Calculated properties

CuAgK2F6 (space group Fm-3m)
functional: HSE06
calculated lowest direct bandgap: 1.22 eV

CsZnScTe3 (space group Cmcm)
functional: HSE06
calculated lowest direct bandgap: 1.73 eV
calculated fundamental gap including spin–orbit effects: 1.46 eV
calculated minimum direct band gap with spin-orbit coupling: 1.46 eV

ZnCdAsI (space group R3m)
functional: HSE06
calculated lowest direct bandgap: 1.06 eV
calculated fundamental gap including spin–orbit effects: 0.96 eV
calculated minimum direct band gap with spin-orbit coupling: 0.96 eV

benjaminite Bi7Ag3S12
functional: HSE06
calculated lowest direct bandgap: 1.13 eV

Pu2CoCsS4 (space group Cmcm)
functional: HSE06
calculated lowest direct bandgap: 0.70 eV

RbK2YI6 (space group R3)
functional: r2SCAN+rVV10
calculated lowest direct bandgap: 3.98 eV
calculated fundamental gap including spin–orbit effects: 3.70 eV

Ag2BaNa2Sb2 (space group R-3m)
functional: r2SCAN+rVV10
calculated lowest direct bandgap: 0.55 eV
calculated fundamental gap including spin–orbit effects: 0.00 eV

FeN2H4PO4 (space group Pccn)
functional: r2SCAN
calculated lowest direct bandgap: 1.59 eV